compound, symmetry, case, experiment, method, result
Al4Ga4Se7Te, "P3m1, No. 156", -1.5% equibiaxial strain in (0001), -, r²SCAN+D3(BJ), V/N 25 Å³/atom
rocksalt FRb, -, -, static permittivity = 6.48 (290 K), HSE06+D3, static relative permittivity 6